DFT results

HSE06 hybrid DFT run on β-Ca3N2, substitutional C on the N site (C(N)) finished: transition level above valence band (+3/+2) = 0.68 eV, transition level below conduction band (+3/+2) = 1.04 eV, transition level above valence band (+2/+1) = 1.13 eV, transition level below conduction band (+2/+1) = 0.58 eV, transition level above valence band (+1/0) = 1.45 eV, transition level below conduction band (+1/0) = 0.26 eV
r2SCAN with HSE06 band edges run on 27R-SiC, C vacancy (V(C)), site at 0 0 0.25, multiplicity 3, Wyckoff letter a finished: transition level above valence band (+2/+1) = 1.68 eV, transition level below conduction band (+2/+1) = 1.24 eV, transition level above valence band (+1/0) = 2.01 eV, transition level below conduction band (+1/0) = 0.91 eV, transition level above valence band (0/-1) = 2.78 eV, transition level below conduction band (0/-1) = 0.14 eV
r2SCAN+rVV10 with HSE06 band edges run on MgZn2Te3 in Cc, Te on Zn's site, site 4a at 0.0 0.25 0.5 finished: transition level above valence band (-1/-2) = 1.79 eV, transition level below conduction band (-1/-2) = 0.80 eV
r2SCAN with HSE06 band edges run on diamond-cubic Ge in Fd-3m, Li on Ge's site (remark: further charges may be stable) finished: transition level above valence band (0/-1) = 0.01 eV, transition level below conduction band (0/-1) = 0.75 eV
DD-RSH-CAM run on Ca5Bi3F in I4/mcm, tetragonal, interstitial H (H(i)) finished: transition level above valence band (0/-1) = 0.00 eV, transition level below conduction band (0/-1) = 0.42 eV
r2SCAN with HSE06 band edges run on Al2AsP in P-4m2, C on As's site finished: transition level above valence band (0/-1) = 0.07 eV, transition level below conduction band (0/-1) = 1.85 eV
r2SCAN meta-GGA run on ZnTe in F-43m, N on Te's site next to N on Te's site (remark: the host may rearrange around N_Te–N_Te(+2)) finished: transition level above valence band (+2/-2) = 0.36 eV
HSE06 hybrid DFT run on PrInO3 in Pnma, interstitial H (remark: 4f levels left out) finished: transition level above valence band (+1/-1) = 3.86 eV, transition level below conduction band (+1/-1) = 0.34 eV
DD-RSH-CAM run on cubic Hf3N4 in I-43d, N vacancy (remark: further charges may be stable) finished: transition level above valence band (+3/+2) = 0.55 eV, transition level below conduction band (+3/+2) = 1.33 eV, transition level above valence band (+2/+1) = 0.81 eV, transition level below conduction band (+2/+1) = 1.06 eV, transition level above valence band (+1/0) = 1.87 eV, transition level below conduction band (+1/0) = 0.00 eV
r2SCAN with HSE06 band edges run on CoPSe in Pbca, orthorhombic, Se vacancy (V(Se)) finished: transition level above valence band (+2/+1) = 0.51 eV, transition level below conduction band (+2/+1) = 0.96 eV, transition level above valence band (+1/0) = 0.64 eV, transition level below conduction band (+1/0) = 0.83 eV
DD-RSH-CAM run on KNaLaNbO5 in P4/nmm, tetragonal, substitutional Ba on the K site (Ba(K)) (remark: further charges may be stable) finished: transition level above valence band (+1/0) = 5.76 eV, transition level below conduction band (+1/0) = 1.00 eV
r2SCAN with HSE06 band edges run on AgAlGe2O6 in C2/c, Ag vacancy (remark: further charges may be stable) finished: transition level above valence band (0/-1) = 1.37 eV, transition level below conduction band (0/-1) = 1.87 eV
r2SCAN with HSE06 band edges run on K2LiGaF6 in Fm-3m, cubic, Ga-on-Li antisite defect (Ga(Li)) (remark: further charges may be stable) finished: transition level above valence band (+2/0) = 6.03 eV, transition level below conduction band (+2/0) = 3.00 eV
r2SCAN with HSE06 band edges run on Cd2ZnO3 in Imm2, orthorhombic, substitutional F on the O site (F(O)), Wyckoff 4d, x = 0, y = 0.15, z = 0.78 (remark: further charges may be stable; Its formation energy is below zero at every Fermi level, so either the crystal takes up this defect in bulk, or a competing phase that would limit it isn't listed) finished: transition level above valence band (+1/0) = 1.25 eV, transition level below conduction band (+1/0) = 0.01 eV
r2SCAN+rVV10 with HSE06 band edges run on rhombohedral BiI3 in R-3, rhombohedral, interstitial Li (Li(i)) (remark: further charges may be stable) finished: transition level above valence band (+1/0) = 2.46 eV, transition level below conduction band (+1/0) = 0.62 eV
HSE06 hybrid DFT run on paratellurite (TeO2), substitutional Sn on the Te site (Sn(Te)) (remark: further charges may be stable) finished: transition level above valence band (0/-1) = 2.38 eV, transition level below conduction band (0/-1) = 1.78 eV, transition level above valence band (-1/-2) = 2.41 eV, transition level below conduction band (-1/-2) = 1.75 eV
HSE06 hybrid DFT run on Ba2WO3F4 in Cc, S on F's site, site 4a at 0.46 0.17 0.19 (remark: further charges may be stable) finished: transition level above valence band (+3/+1) = 2.44 eV, transition level below conduction band (+3/+1) = 2.85 eV, transition level above valence band (+1/-1) = 3.26 eV, transition level below conduction band (+1/-1) = 2.03 eV
r2SCAN with HSE06 band edges run on Ba4Sn3O10 in I4/mmm, tetragonal, substitutional Cl on the O site (Cl(O)), 4e Wyckoff site, (x, y, z) = (0, 0, 0.21) (remark: further charges may be stable) finished: transition level above valence band (+1/0) = 3.11 eV, transition level below conduction band (+1/0) = 0.01 eV
r2SCAN with HSE06 band edges run on diamond cubic Si, substitutional Cu (Cu(Si)) finished: transition level above valence band (-1/-2) = 1.12 eV, transition level below conduction band (-1/-2) = 0.03 eV [measured: Si (Fd-3m): defect level below the conduction band 0.16 eV (for Cu, double acceptor, substitutional)]
HSE06 hybrid DFT run on ordered MgBr0.5Cl1.5 in R-3m, rhombohedral, interstitial Cl (Cl(i)) finished: transition level above valence band (+1/0) = 2.06 eV, transition level below conduction band (+1/0) = 4.46 eV, transition level above valence band (0/-1) = 2.46 eV, transition level below conduction band (0/-1) = 4.06 eV
HSE06 hybrid DFT run on ordered GaAs0.25P0.75 in P-43m, cubic, interstitial H (H(i)) finished: transition level above valence band (+1/-1) = 1.19 eV, transition level below conduction band (+1/-1) = 0.75 eV
r2SCAN+rVV10 with HSE06 band edges run on PrErH2Cl4 in P-6m2, hexagonal, substitutional Mg on the Er site (Mg(Er)) (remark: 4f levels left out) finished: transition level above valence band (+1/-1) = 2.22 eV, transition level below conduction band (+1/-1) = 2.77 eV
HSE06 hybrid DFT run on ordered inverse spinel Zn2SnO4 in P4122, tetragonal, substitutional F on the O site (F(O)), Wyckoff 8d, x = 0.01, y = 0.26, z = 0.76 finished: transition level above valence band (+1/0) = 3.29 eV, transition level below conduction band (+1/0) = 0.03 eV
r2SCAN meta-GGA run on β-Si3N4 in P63/m, hexagonal, Si-on-N antisite defect complexed with substitutional P on the Si site (Si(N)–P(Si)) (remark: P_Si–Si_N(0) can rearrange into a lower defect; P_Si–Si_N(-1) can rearrange into a lower defect; P_Si–Si_N can rearrange into a lower defect) finished: transition level above valence band (0/-1) = 1.79 eV